First-principles data

PbSi3CGe3 (space group Amm2) | DFT (PBEsol) | volume of the conventional unit cell (16 atoms): 300.1 Å³
Sc$_3$TiN$_4$ (space group R$\bar{3}$m, #166) | r2SCAN meta-GGA | unit cell volume (hexagonal axes, 24 atoms): 259.4 Å³
ScGaSi2O7 (space group C2) | SevenNet-l3i5 (machine-learned potential) | unit cell volume (22 atoms): 245.8 Å³
SeAt (space group P$\bar{1}$, #2) | BEEF-vdW | cell volume: 191.8 Å³ | number of atoms in the cell: 4
Cs$_2$Li$_2$ThTe$_4$ (space group C2/m, #12) | r2SCAN+rVV10 | conventional cell volume: 652.1 Å³ | number of formula units Z: 2
NaLuSe$_2$ (space group R$\bar{3}$m, #166) | PET-OMat-S (machine-learned potential) | cell volume (hexagonal axes, 12 atoms): 300.6 Å³
ZnMo$_2$F$_{12}$ (space group R$\bar{3}$, #148) | r2SCAN+U+rVV10 | cell volume V (hexagonal axes): 579.6 Å³ | number of formula units Z: 3
AgSn2 (space group Fm-3m) | revPBE | conventional cell volume: 323.5 Å³ | number of atoms in the cell: 12
KLiSe (space group P4/nmm, #129) | DFT (PBE) | unit cell volume (Z = 2): 149.3 Å³ | volume per atom: 24.89 Å³
Nb2Fe3Cu (space group P63/mmc) | r2SCAN meta-GGA | unit cell volume: 161.8 Å³ | number of atoms in the cell: 12
Ca$_3$TiCBi$_2$ (space group P$\bar{6}$m2, #187) | r2SCAN meta-GGA | cell volume V (7 atoms): 181.9 Å³ | volume per atom: 25.98 Å³
Rb2CuBrF6 (space group I4/mmm) | r2SCAN meta-GGA | cell volume V: 363.2 Å³ | number of atoms in the cell: 20 | volume per atom: 18.16 Å³
silicon dioxide (SiO$_2$) (space group P1, #1) | rigid-ion Morse (force field) | unit cell volume: 214.2 Å³ | number of formula units Z: 4 | volume per atom: 17.85 Å³
ordered HgSe$_{0.5}$Te$_{0.5}$ (space group P3m1, #156) | DFT-LDA | volume of the conventional unit cell (4 atoms): 124.0 Å³
AuCuSn$_2$ (space group P$\bar{3}$m1, #164) | SevenNet-0 (machine-learned potential) | conventional cell volume (Z = 1): 85.17 Å³
Li$_3$VTe$_4$ (space group P$\bar{4}$3m, #215) | r2SCAN meta-GGA | unit cell volume: 285.1 Å³ | number of atoms in the cell: 8 | volume per atom: 35.64 Å³
AgCo$_4$NiGa$_2$ (space group R$\bar{3}$m, #166) | SevenNet-l3i5 (machine-learned potential) | unit cell volume (hexagonal axes): 300.9 Å³ | number of atoms in the cell: 24
Mg4HfRh6As6 (space group Im-3m) | r2SCAN meta-GGA | unit-cell volume (34 atoms): 554.5 Å³
Rb$_3$Sb$_2$Br$_9$ (space group P$\bar{3}$m1, #164) | RPBE | unit cell volume: 615.6 Å³ | number of formula units Z: 1 | volume per atom: 43.97 Å³
B2 RuTi | WC | volume of the unit cell (2 atoms): 28.39 Å³
Mg3S2Se (space group Immm) | r2SCAN meta-GGA | unit cell volume: 221.5 Å³ | number of atoms in the cell: 12
KNaAu$_4$ (space group F$\bar{4}$3m, #216) | BEEF-vdW | volume of the conventional unit cell: 554.9 Å³ | number of formula units Z: 4
Rb4CsI5 (space group Immm) | PET-OMat-S+D3(BJ) (machine-learned potential) | unit-cell volume: 1015 Å³ | number of formula units Z: 2 | volume per atom: 50.75 Å³
BeB$_2$C$_2$ (space group Pmc2$_1$, #26) | r2SCAN meta-GGA | unit cell volume: 79.20 Å³ | number of formula units Z: 2